Computed values

Task: estimate the r²SCAN result for Ru2TbP2 (space group No. 139).
Answer: plasma frequency 4.34 eV, Fermi velocity vF (rms) 5.43 ×10⁵ m/s, figure of merit ρ0λ 15.8 ×10⁻¹⁶ Ω m², smallest principal plasma frequency 3.73 eV, highest plasma frequency ωp in any direction 5.35 eV and resistivity scaling figure of merit ρλ for the best axis 11.3 ×10⁻¹⁶ Ω m²

Q: What does r²SCAN give for Ga4RuNi3La2 (space group No. 115)?
A: The plasma frequency is 3.59 eV, the Fermi velocity vF (rms) is 3.95 ×10⁵ m/s, the figure of merit ρ0λ is 16.2 ×10⁻¹⁶ Ω m², the smallest principal plasma frequency is 2.67 eV, the highest plasma frequency ωp in any direction is 3.98 eV and the resistivity scaling figure of merit ρλ for the best axis is 13.3 ×10⁻¹⁶ Ω m².

Task: estimate the r2SCAN+rVV10 result for Au2Ca5Sb5 (space group No. 12).
Answer: plasma frequency 2.40 eV, Fermi velocity vF (rms) 4.42 ×10⁵ m/s, figure of merit ρ0λ 41.9 ×10⁻¹⁶ Ω m², smallest principal plasma frequency 1.59 eV, highest plasma frequency ωp in any direction 3.34 eV and resistivity scaling figure of merit ρλ for the best axis 21.9 ×10⁻¹⁶ Ω m²

Task: estimate the r²SCAN result for PtRhBaGe2 (space group No. 119).
Answer: plasma frequency 3.67 eV, Fermi velocity vF (rms) 5.13 ×10⁵ m/s, figure of merit ρ0λ 19.4 ×10⁻¹⁶ Ω m², smallest principal plasma frequency 3.19 eV, highest plasma frequency ωp in any direction 3.89 eV and resistivity scaling figure of merit ρλ for the best axis 17.3 ×10⁻¹⁶ Ω m²

Task: estimate the r²SCAN result for Ga3FeV12 (space group No. 47).
Answer: plasma frequency 2.53 eV, Fermi velocity vF (rms) 1.75 ×10⁵ m/s, figure of merit ρ0λ 15.0 ×10⁻¹⁶ Ω m², smallest principal plasma frequency 2.34 eV, highest plasma frequency ωp in any direction 2.84 eV and resistivity scaling figure of merit ρλ for the best axis 12.3 ×10⁻¹⁶ Ω m²

Task: estimate the r²SCAN result for FeMnNbHf (space group No. 216).
Answer: plasma frequency 2.48 eV, Fermi velocity vF (rms) 3.22 ×10⁵ m/s and figure of merit ρ0λ 28.2 ×10⁻¹⁶ Ω m²

Task: estimate the r2SCAN+rVV10 result for La4Au3Sb8 (space group P-4m2).
Answer: plasma frequency 4.27 eV, Fermi velocity vF (rms) 7.73 ×10⁵ m/s, figure of merit ρ0λ 23.9 ×10⁻¹⁶ Ω m², smallest principal plasma frequency 1.12 eV, highest plasma frequency ωp in any direction 5.16 eV and resistivity scaling figure of merit ρλ for the best axis 16.6 ×10⁻¹⁶ Ω m²

Task: estimate the r²SCAN result for Zr2P3O12 (space group No. 167).
Answer: plasma frequency 0.72 eV, Fermi velocity vF (rms) 0.79 ×10⁵ m/s, figure of merit ρ0λ 85.1 ×10⁻¹⁶ Ω m², smallest principal plasma frequency 0.69 eV, highest plasma frequency ωp in any direction 0.76 eV and resistivity scaling figure of merit ρλ for the best axis 75.8 ×10⁻¹⁶ Ω m²

Q: What does r²SCAN give for Al4PtCaGe2 (space group No. 166)?
A: The plasma frequency is 3.84 eV, the Fermi velocity vF (rms) is 6.13 ×10⁵ m/s, the figure of merit ρ0λ is 21.9 ×10⁻¹⁶ Ω m², the smallest principal plasma frequency is 3.05 eV, the highest plasma frequency ωp in any direction is 4.17 eV and the resistivity scaling figure of merit ρλ for the best axis is 18.3 ×10⁻¹⁶ Ω m².

Q: What does r²SCAN give for Zn3Pd12As (space group No. 123)?
A: The plasma frequency is 3.83 eV, the Fermi velocity vF (rms) is 3.08 ×10⁵ m/s, the figure of merit ρ0λ is 12.6 ×10⁻¹⁶ Ω m², the smallest principal plasma frequency is 3.06 eV, the highest plasma frequency ωp in any direction is 4.16 eV and the resistivity scaling figure of merit ρλ for the best axis is 10.6 ×10⁻¹⁶ Ω m².

Q: What does r²SCAN give for Pt2Pd3Mn3 (space group No. 65)?
A: The plasma frequency is 4.61 eV, the Fermi velocity vF (rms) is 5.46 ×10⁵ m/s, the figure of merit ρ0λ is 13.9 ×10⁻¹⁶ Ω m², the smallest principal plasma frequency is 4.24 eV, the highest plasma frequency ωp in any direction is 4.98 eV and the resistivity scaling figure of merit ρλ for the best axis is 12.1 ×10⁻¹⁶ Ω m².

Task: estimate the r²SCAN result for CoMnB (space group No. 62).
Answer: plasma frequency 3.87 eV, Fermi velocity vF (rms) 3.37 ×10⁵ m/s, figure of merit ρ0λ 13.0 ×10⁻¹⁶ Ω m², smallest principal plasma frequency 3.16 eV, highest plasma frequency ωp in any direction 4.19 eV and resistivity scaling figure of merit ρλ for the best axis 10.7 ×10⁻¹⁶ Ω m²

Q: What does r²SCAN give for Ga9Co3Ho2 (space group No. 63)?
A: The plasma frequency is 2.93 eV, the Fermi velocity vF (rms) is 3.81 ×10⁵ m/s, the figure of merit ρ0λ is 23.4 ×10⁻¹⁶ Ω m², the smallest principal plasma frequency is 2.24 eV, the highest plasma frequency ωp in any direction is 3.28 eV and the resistivity scaling figure of merit ρλ for the best axis is 19.0 ×10⁻¹⁶ Ω m².

Q: What does r²SCAN give for NbAuSe2 (space group No. 194)?
A: The plasma frequency is 0.98 eV, the Fermi velocity vF (rms) is 2.70 ×10⁵ m/s and the figure of merit ρ0λ is 152 ×10⁻¹⁶ Ω m².

Task: estimate the r²SCAN result for Rh3La7 (space group No. 186).
Answer: plasma frequency 1.89 eV, Fermi velocity vF (rms) 1.99 ×10⁵ m/s, figure of merit ρ0λ 29.7 ×10⁻¹⁶ Ω m², smallest principal plasma frequency 1.72 eV, highest plasma frequency ωp in any direction 2.19 eV and resistivity scaling figure of merit ρλ for the best axis 22.2 ×10⁻¹⁶ Ω m²

Task: estimate the r2SCAN+rVV10 result for AgCa2SrN (space group No. 123).
Answer: plasma frequency 3.48 eV, Fermi velocity vF (rms) 4.65 ×10⁵ m/s, figure of merit ρ0λ 20.8 ×10⁻¹⁶ Ω m², smallest principal plasma frequency 3.43 eV, highest plasma frequency ωp in any direction 3.58 eV and resistivity scaling figure of merit ρλ for the best axis 19.5 ×10⁻¹⁶ Ω m²

Q: What does r²SCAN give for GaCuTi (space group No. 187)?
A: The plasma frequency is 3.61 eV, the Fermi velocity vF (rms) is 3.38 ×10⁵ m/s, the figure of merit ρ0λ is 13.4 ×10⁻¹⁶ Ω m², the smallest principal plasma frequency is 2.72 eV, the highest plasma frequency ωp in any direction is 4.94 eV and the resistivity scaling figure of merit ρλ for the best axis is 7.70 ×10⁻¹⁶ Ω m².

Q: What does r²SCAN give for molybdenum iron boride (space group No. 71)?
A: The plasma frequency is 3.31 eV, the Fermi velocity vF (rms) is 3.37 ×10⁵ m/s, the figure of merit ρ0λ is 16.4 ×10⁻¹⁶ Ω m², the smallest principal plasma frequency is 3.09 eV, the highest plasma frequency ωp in any direction is 3.47 eV and the resistivity scaling figure of merit ρλ for the best axis is 14.9 ×10⁻¹⁶ Ω m².

Q: What does r²SCAN give for Pd12YB4 (space group No. 204)?
A: The plasma frequency is 3.03 eV, the Fermi velocity vF (rms) is 5.31 ×10⁵ m/s and the figure of merit ρ0λ is 29.4 ×10⁻¹⁶ Ω m².

Task: estimate the r²SCAN result for YAu3Ga2 (space group C2/m).
Answer: plasma frequency 4.28 eV, Fermi velocity vF (rms) 6.66 ×10⁵ m/s, figure of merit ρ0λ 19.0 ×10⁻¹⁶ Ω m², smallest principal plasma frequency 3.22 eV, highest plasma frequency ωp in any direction 5.15 eV and resistivity scaling figure of merit ρλ for the best axis 13.5 ×10⁻¹⁶ Ω m²

Q: What does r²SCAN give for YbPd2SiP (space group I4mm)?
A: The plasma frequency is 4.07 eV, the Fermi velocity vF (rms) is 4.15 ×10⁵ m/s, the figure of merit ρ0λ is 12.8 ×10⁻¹⁶ Ω m², the smallest principal plasma frequency is 3.68 eV, the highest plasma frequency ωp in any direction is 4.76 eV and the resistivity scaling figure of merit ρλ for the best axis is 9.47 ×10⁻¹⁶ Ω m².

Q: What does r²SCAN give for Ti2ZrC2 (space group No. 166)?
A: The plasma frequency is 3.23 eV, the Fermi velocity vF (rms) is 3.15 ×10⁵ m/s, the figure of merit ρ0λ is 16.3 ×10⁻¹⁶ Ω m², the smallest principal plasma frequency is 2.74 eV, the highest plasma frequency ωp in any direction is 3.46 eV and the resistivity scaling figure of merit ρλ for the best axis is 14.5 ×10⁻¹⁶ Ω m².

Q: What does r2SCAN+rVV10 give for Bi2In2Y5 (space group No. 64)?
A: The plasma frequency is 1.26 eV, the Fermi velocity vF (rms) is 2.09 ×10⁵ m/s, the figure of merit ρ0λ is 71.8 ×10⁻¹⁶ Ω m², the smallest principal plasma frequency is 0.89 eV, the highest plasma frequency ωp in any direction is 1.49 eV and the resistivity scaling figure of merit ρλ for the best axis is 51.9 ×10⁻¹⁶ Ω m².

Task: estimate the r²SCAN result for Os2USi2 (space group No. 139).
Answer: plasma frequency 2.92 eV, Fermi velocity vF (rms) 3.03 ×10⁵ m/s, figure of merit ρ0λ 19.2 ×10⁻¹⁶ Ω m², smallest principal plasma frequency 2.51 eV, highest plasma frequency ωp in any direction 3.61 eV and resistivity scaling figure of merit ρλ for the best axis 13.3 ×10⁻¹⁶ Ω m²